Simulation summary

TaNb3AsP3 (Cm, monoclinic) was studied in DFT (PBEsol), where its volume of the unit cell (16 atoms) equals 254.7 Å³ and its volume per atom equals 15.92 Å³. Within MACE-MPA-0 (machine-learned potential), Be4ZnCd3S2Te6 (Fmm2, orthorhombic) is found to have a cell volume V of 1661 Å³, a number of formula units Z of 4 and a volume per atom of 25.95 Å³. Sr3GeO5 (I4cm, tetragonal) was studied in r2SCANh, where its volume of the conventional unit cell (36 atoms) equals 529.9 Å³. Within SevenNet-0 (machine-learned potential), Sr2ZrTiO6 (Fm-3m, cubic) is found to have a conventional cell volume of 538.3 Å³ and a number of formula units Z of 4. cubic SrTiO3 (Pm-3m) was studied in HSEsol, where its conventional cell volume equals 57.71 Å³ and its number of formula units Z equals 1. rocksalt strontium monotelluride (Fm-3m, cubic) was studied in DFT (PBEsol), where its cell volume V (Z = 4) equals 289.4 Å³. Mg2P2Se6 (R-3, rhombohedral) was studied in HSE06+D3, where its unit cell volume (hexagonal axes, 30 atoms) equals 672.9 Å³. HgHfO3 (P-1) was studied in hybrid DFT (HSE06), where its cell volume (10 atoms) equals 152.1 Å³. Within DFT (PBEsol), Te3MoO12 (P4/mmm, tetragonal) is found to have a unit cell volume of 216.4 Å³, a number of atoms in the cell of 16 and a volume per atom of 13.53 Å³. ScMg2Zn (Cmcm, orthorhombic) was studied in DFT (r2SCAN), where its unit cell volume equals 318.2 Å³, its number of atoms in the cell equals 16 and its volume per atom equals 19.89 Å³. SrLaOs2N4 (I4/mmm, tetragonal) was studied in DFT (PBEsol), where its unit cell volume equals 224.0 Å³ and its number of formula units Z equals 2. Within r2SCAN+D4, (C2H4O2)2(Cl2) (P-1) is found to have a unit cell volume of 208.1 Å³ and a number of atoms in the cell of 18. Within DFT (r2SCAN), anti-K2NiF4-type Ca4Bi2O is found to have a cell volume (Z = 2) of 370.2 Å³. Within r2SCAN+rVV10, LiSiC (P-3m1, trigonal) is found to have a volume of the unit cell (6 atoms) of 74.34 Å³. Within rev-vdW-DF2, TaWTe4 (P-6m2, hexagonal) is found to have a unit cell volume of 157.1 Å³, a number of atoms in the cell of 6 and a volume per atom of 26.19 Å³. Within DFT (PBEsol), CdAs2O6 (P-31m) is found to have a volume of the unit cell of 100.8 Å³ and a number of formula units Z of 1.